Within r2SCAN+rVV10, HgNpSnCl6 (#149) is found to have a me* of 38.00 m₀. Within r2SCAN+rVV10, TlCuPaSe3 (#63) is found to have an energy above the convex hull of 0.0 meV atom⁻¹, an E_coh of 4.62 eV atom⁻¹, a density ρ of 7.75 g cm⁻³ and an E_form (SOC) of -1.019 eV atom⁻¹. Bi2NiO6 (#136) (T/K = 600) was studied in r2SCAN+U, where its lattice contribution to the thermal conductivity along a within one grain of size 100 nm equals 3.8 W m⁻¹ K⁻¹, its b-axis κph within one 100 nm crystallite equals 3.8 W m⁻¹ K⁻¹ and its lattice thermal conductivity κL of an individual 100 nm crystallite along the c axis equals 3.5 W m⁻¹ K⁻¹. Within rigid-ion Morse (force field), Zn2GeO4 (#148) (-3% [0001] uniaxial strain, lateral dimensions fixed) is found to have a wavenumber of the lowest-lying optical phonon at the Brillouin zone centre (negative if imaginary) of 67.48 cm-1. Within vdW-DF3-opt2, Cs4CdAs2 (#166) is found to have a me* of 0.26 m₀. La3Cr4AmO12 (Pm) was studied in r2SCAN+U shifted to the HSE06 gap, where its RI (long-wavelength limit) equals 2.13, its electronic contribution to the dielectric constant equals 4.52, its n(589 nm) equals 2.17, its long-wavelength birefringence equals 0.016, its birefringence value (Δn) at λ = 589 nm equals 0.021 and its Abbe value equals 34. WC(10-10) [P-6m2] on a Cu2CdSiTe4(001) [I-42m] substrate was studied in r2SCAN+rVV10 with HSE06 band edges (remark: this method failed a lab check: a barrier's change between two metals on one substrate), where its Schottky barrier to the conduction band equals 0.932 eV and its Schottky barrier to the valence band equals 0.208 eV. L21 UNi2In was studied in r²SCAN, where its In 5s orbital occupancy per atom equals 1.1, its occupied In 5s band center relative to the Fermi level equals -6.14 eV, its In 5p orbital occupancy per atom equals 2.1 and its occupied In 5p band center relative to the Fermi level equals -2.81 eV. Within r2SCAN + spin-orbit coupling, holes in α-PbO2-type ZnF2 is found to have a Seebeck coefficient at 600 K and a carrier concentration of 1e+18 cm⁻³ of 916 μV/K, a Seebeck coefficient at 600 K and a carrier concentration of 1e+19 cm⁻³ of 717 μV/K, a Seebeck coefficient at 600 K and a carrier concentration of 1e+20 cm⁻³ of 519 μV/K and a Seebeck coefficient at 600 K and a carrier concentration of 1e+21 cm⁻³ of 321 μV/K. Within r²SCAN, PN2H (P212121) is found to have a modulus of rigidity of 62.1 GPa, a Young's modulus E of 143 GPa, a Poisson ratio of 0.15, a density ρ of 2.57 g cm⁻³, a modulus of hydrostatic compression of 61.8 GPa and an AU of 1.3. CaGe2 (#186) was studied in r²SCAN, where its Ge–Ge nearest-neighbor distance equals 2.54 Å and its Ca–Ge nearest-neighbor distance equals 2.99 Å. Within r²SCAN, a defect pair of H in an interstitial position and a Zn vacancy (H_i–V_Zn) in B4 ZnO is found to have an association energy (V_Zn⁻ + H_i⁺ -> (V_Zn-H_i)⁰, energy cost of separating the pair) of 2.25 eV and an association energy (V_Zn²⁻ + H_i⁺ -> (V_Zn-H_i)⁻, energy cost of separating the pair) of 2.63 eV. Sr2GeI6 (R-3m) was studied in PET-OMAD-S+D3(BJ) (machine-learned potential), where its compression modulus equals 17 GPa. CoZn8 (#139) was studied in r²SCAN, where its mean atomic volume equals 13.4 Å³ per atom. Within r2SCAN with HSE06 band edges, Pr on Rb's site in RbMoO3(IO3) (Pna21) (remark: further charges may be stable) is found to have a ZPL (h⁺ capture at q = +1) of 2.86 eV, a Franck-Condon shift dFC for capture of a hole by a center of charge +1 of 0.66 eV, a PL band maximum ħω_max for radiative capture of a VBM hole in charge state +1 of 2.19 eV and a FWHM at 300 K of the luminescence from hole capture by a centre of charge +1 of 0.55 eV. Within r²SCAN, Ag2TiF6 (#136) (remark: has imaginary modes) is found to have a minimum phonon frequency (negative if imaginary) of -32 cm-1, a max. phonon frequency of 641 cm-1 and an ωLO,max at Γ of 641 cm-1. RbPbMoO5 (#15) was studied in r²SCAN, where its zz component of the Rb electric-field-gradient tensor in its principal axis system equals 4.27 ×10²¹ V/m², its quadrupole asymmetry parameter for rubidium equals 0.46, its unsigned quadrupole coupling constant (QCC) of Rb equals 13.8 MHz, its maximum rubidium nuclear quadrupole resonance (NQR) frequency equals 7.13 MHz, its zz component of the Pb electric-field-gradient tensor in its principal axis system equals -62.0 ×10²¹ V/m² and its quadrupole asymmetry parameter for lead equals 0.14. Mg2AsN3 (Cmc21) was studied in r²SCAN, where its calculated minimum direct energy gap equals 3.43 eV. C11H12NO5P (#4) was studied in r2SCAN+rVV10, where its C–H nearest-neighbor distance equals 1.08 Å, its C–O nearest-neighbor distance equals 1.21 Å, its C–N nearest-neighbor distance equals 1.34 Å, its C–C nearest-neighbor distance equals 1.39 Å and its P–O nearest-neighbor distance equals 1.63 Å. Within r2SCAN + spin-orbit coupling, electrons in Tl2HgSnTe4 (#121) (remark: The undoped crystal's own electrons and holes change the coefficient by 10 μV/K or more up to 10¹⁸ per cm³ at 300 K, up to 10¹⁹ at 600 K and up to 10¹⁹ at 900 K, and the second set's often at heavier doping and lower temperature too. Those values hang on the gap, and on giving electrons and holes the same relaxation time. r2SCAN usually makes a gap too narrow. HSE06 gives these bands a gap of 0.38 eV) is found to have a (S²σ/τ)_max at T = 300 K subject to abs(S) ≥ 100 μV/K of 6.2 ×10¹⁰ W/(m K² s) and a (S²σ/τ)_max at T = 600 K subject to abs(S) ≥ 100 μV/K of 20 ×10¹⁰ W/(m K² s). Within GGA-PBEsol, Pt4NiCu3 (#123) is found to have a magnetization M of 0.19 Bohr magnetons per atom. Holes in CuSc5S8 (#216) was studied in HSE06 + spin-orbit coupling, where its Seebeck coefficient at 300 K and a carrier concentration of 1e+18 cm⁻³ equals 672 μV/K, its Seebeck coefficient at 300 K and a carrier concentration of 1e+19 cm⁻³ equals 473 μV/K, its Seebeck coefficient at 300 K and a carrier concentration of 1e+20 cm⁻³ equals 277 μV/K and its Seebeck coefficient at 300 K and a carrier concentration of 1e+21 cm⁻³ equals 99 μV/K. Within r²SCAN, CrMn2B6 (#71) is found to have an imaginary dielectric function ε2 (interband only) at 3 eV of 19 and an imaginary dielectric function ε2 (interband only) at 5 eV of 15. Within r²SCAN, RbTaF6 (#225) is found to have a wavenumber of the lowest-lying optical phonon at the Brillouin zone centre (negative if imaginary) of 15.75 cm-1, an average high-frequency dielectric constant of 1.656, a mean long-wavelength refractive index of 1.287 and a ne − no of 0.000.